First-principles data

Task: estimate the Meep, on r²SCAN+rVV10 result for Ba$_2$Cd$_3$Bi$_4$ (Cmce, #64).
Answer: wire-grid extinction ratio at 193 nm 8.6 dB and wire-grid transmittance at 193 nm 25 %

Task: estimate the Meep, on r²SCAN result for DyThNi$_3$P$_3$O (P4/nmm, #129).
Answer: wire-grid extinction ratio at 193 nm 34.0 dB and wire-grid transmittance at 193 nm 25 %

Task: estimate the Meep, on r²SCAN+rVV10 with the gap of HSE06 result for Ba$_2$OS (Pmmn, #59).
Answer: wire-grid extinction ratio at 193 nm 34.1 dB and wire-grid transmittance at 193 nm 26 %

Q: What does Meep, on r²SCAN give for KAg3Zn2 (P6/mmm)?
A: The wire-grid extinction ratio at 193 nm is 4.3 dB and the wire-grid transmittance at 193 nm is 17 %.